DFT results

PBE gives Tb3Ni3Ge4 (I-43d) a volume of the conventional unit cell (Z = 4) of 748.8 Å³.
r2SCAN+rVV10 predicts that Sn3SbAs (C2/m) has a volume of the unit cell (Z = 4) of 529.4 Å³.
PBEsol predicts that rhombohedral K4SeTe (R-3m) has a volume of the unit cell (hexagonal axes) of 720.5 Å³ and a number of formula units Z of 3.
PBEsol gives orthorhombic Rb2OsCl3Br3 (Fmm2) a volume of the unit cell (36 atoms) of 1033 Å³.
r2SCAN gives triclinic Cd3ZnS3Te (P1) a unit cell volume (8 atoms) of 209.0 Å³.
r2SCAN gives trigonal CaMg5P4 (P-3m1) a unit cell volume of 204.2 Å³ and a number of atoms in the cell of 10.
r2SCAN gives tetragonal Sc4Ru3Au (P4/mmm) a conventional cell volume (Z = 1) of 135.3 Å³ and a volume per atom of 16.91 Å³.
r2SCAN+rVV10 predicts that calcioaravaipaite (Ca2PbAlF9) has a conventional cell volume of 336.7 Å³, a number of formula units Z of 2 and a volume per atom of 12.95 Å³.
r2SCAN gives Ti3V3C5 (Cm) a cell volume (22 atoms) of 228.1 Å³.
r2SCAN predicts that monoclinic Nb6V (C2/m) has a unit cell volume of 243.1 Å³ and a number of formula units Z of 2.
MACE-MPA-0 (machine-learned potential) gives rhombohedral Cu3CdHfO6 (R3m) a cell volume V (hexagonal axes) of 430.7 Å³, a number of atoms in the cell of 33 and a volume per atom of 13.05 Å³.
r2SCAN gives tetragonal Ru4Ga3B2 (P4/mmm) a unit-cell volume of 213.5 Å³ and a number of formula units Z of 2.
revTPSS predicts that cubic lutecium (Lu) (Fm-3m) has a unit-cell volume of 111.7 Å³, a number of atoms in the cell of 4 and a volume per atom of 27.92 Å³.
PBE0 predicts that tetragonal Ba8Sr23CaO32 (P4/mmm) has a cell volume V (64 atoms) of 1160 Å³ and a volume per atom of 18.12 Å³.
HSE06 predicts that tetragonal LiAgAl2S4 (I-4) has a cell volume V of 329.6 Å³ and a number of formula units Z of 2.
LDA predicts that orthorhombic In4AlP5 (Imm2) has a volume of the conventional unit cell of 475.2 Å³, a number of formula units Z of 2 and a volume per atom of 23.76 Å³.
r2SCAN gives rhombohedral IrCo3Ru (R3m) (remark: doubtful) a cell volume V (hexagonal axes) of 188.5 Å³, a number of atoms in the cell of 15 and a volume per atom of 12.57 Å³.
r2SCAN+D4 gives NaGaH4 (F-43m) a unit cell volume of 316.5 Å³ and a number of formula units Z of 4.
GFN1-xTB (tight binding) predicts that GaAlP2 (P-4m2) has a cell volume V of 87.66 Å³ and a number of formula units Z of 1.
r2SCAN predicts that hexagonal Au6InSb (P-6m2) (remark: doubtful: it relaxed to a cell whose proportions differ from the given one's by over 8%) has a cell volume (Z = 1) of 154.0 Å³.
PBEsol gives orthorhombic TaNb2Mo3 (Cmmm) a conventional cell volume of 195.6 Å³, a number of atoms in the cell of 12 and a volume per atom of 16.30 Å³.
SevenNet-l3i5 (machine-learned potential) gives monoclinic NiPdSi2 (P2_1/m) a volume of the unit cell (Z = 2) of 109.4 Å³.
r2SCAN+rVV10 gives tetragonal AgInAsO5 (I4/mmm) a unit cell volume of 396.5 Å³, a number of atoms in the cell of 32 and a volume per atom of 12.39 Å³.
r2SCAN gives spinel CoNi2O4 (Fd-3m) a unit cell volume (56 atoms) of 540.5 Å³ and a volume per atom of 9.651 Å³.
HSE06 gives CrN2 (P63/mmc) a cell volume (Z = 2) of 45.52 Å³ and a volume per atom of 7.586 Å³.
PBE predicts that hexagonal close-packed elemental potassium has a volume of the unit cell of 147.5 Å³, a number of atoms in the cell of 2 and a volume per atom of 73.75 Å³.
SevenNet-l3i5+D3(BJ) (machine-learned potential) gives monoclinic scandium orthoaluminate (ScAlO3) (Cm) a unit cell volume (Z = 4) of 220.2 Å³ and a volume per atom of 11.01 Å³.
SevenNet-l3i5 (machine-learned potential) gives orthorhombic TeSeMoO9 (Amm2) a conventional cell volume of 325.7 Å³ and a number of formula units Z of 2.
PBEsol gives tetragonal Y6AgAuZn4 (I4/mmm) a cell volume (24 atoms) of 528.0 Å³.
MACE-MPA-0 (machine-learned potential) gives trigonal AlGa2P3 (P3m1) a unit-cell volume of 125.1 Å³ and a number of formula units Z of 1.
PBEsol gives monoclinic germanium(IV) oxide (GeO2) (C2/c) a cell volume V (36 atoms) of 487.7 Å³.
r2SCAN gives orthorhombic TbAsS (Pnma) a unit cell volume (12 atoms) of 251.4 Å³.